trigonal NiAs₂O₆ [P3̄1m], temperature: 300 by Boltzmann equation in r2SCAN+U+rVV10 (remark: without scattering by spins) -> average lattice thermal conductivity at room temperature (dispersion-corrected r2SCAN+U) 24.4 W/m-K, lowest directional κL at room temperature (r2SCAN+U, phonon BTE) 16.91 W/m-K, κL,max/κL,min at room temperature from the r²SCAN+U phonon BTE 1.67